| crystal | symmetry | functional | remark | result |
|---|---|---|---|---|
| Ge2Ga2Se5 | P-3m1 | LDA | - | volume of the conventional unit cell 188.4 Å³; number of formula units Z 1 |
| YCuSi | P63/mmc | rev-vdW-DF2 | - | volume of the conventional unit cell (Z = 2) 111.2 Å³ |
| HfVCoSi2 | I-4m2 | LDA | doubtful | volume of the conventional unit cell (Z = 2) 144.2 Å³; volume per atom 14.42 Å³ |
| Ta3Al5 | P4/mmm | PBEsol | - | volume of the conventional unit cell (Z = 1) 128.4 Å³ |
| srilankite ZrTi2O6 | - | r2SCAN | - | volume of the conventional unit cell 379.4 Å³; number of atoms in the cell 36 |
| kesterite Cu2BeSnS4 | - | r2SCAN | - | volume of the conventional unit cell (Z = 2) 293.9 Å³ |
| AgBi2TaTe2O10 | P-1 | HSE06 | - | volume of the conventional unit cell (Z = 2) 506.9 Å³; volume per atom 15.84 Å³ |
| LiPmSb2 | P4/nmm | r2SCAN+rVV10 | - | volume of the conventional unit cell (8 atoms) 200.6 Å³ |
| Bi2Nb3Te5 | P1 | r2SCAN+rVV10 | - | volume of the conventional unit cell (10 atoms) 295.9 Å³ |
| RuS2 | P42/mnm | r2SCAN | - | volume of the conventional unit cell 104.0 Å³; number of atoms in the cell 6 |
| sinoite (disilicon dinitride oxide) | - | SCAN | - | volume of the conventional unit cell 235.8 Å³; number of formula units Z 4 |
| LaSc3O6 | R3 | SevenNet-0 (machine-learned potential) | - | volume of the conventional unit cell (hexagonal axes, Z = 3) 391.5 Å³ |